Computed values

According to r2SCAN+SOC, cinnabar-type HgTe (remark: The undoped crystal's own electrons and holes change the coefficient by 10 μV/K or more up to 10¹⁸ per cm³ at 600 K and up to 10¹⁹ at 900 K, and the second set's often at heavier doping and lower temperature too. Those values, of which some even have their sign reversed, hang on the gap, and on giving electrons and holes the same relaxation time. r2SCAN usually makes a gap too narrow. HSE06 gives these bands a gap of 0.89 eV) has a thermoelectric power of the undoped crystal at 600 K with density-of-states scattering of -512 μV K⁻¹ and a thermoelectric power of the undoped crystal at 900 K with density-of-states scattering of -336 μV K⁻¹.
At the HSE06+SOC level, InF in P4/nmm shows a thermoelectric power of the undoped crystal at 300 K with density-of-states scattering of -6 μV K⁻¹, a thermoelectric power of the undoped crystal at 600 K with density-of-states scattering of -12 μV K⁻¹ and a thermoelectric power of the undoped crystal at 900 K with density-of-states scattering of -18 μV K⁻¹.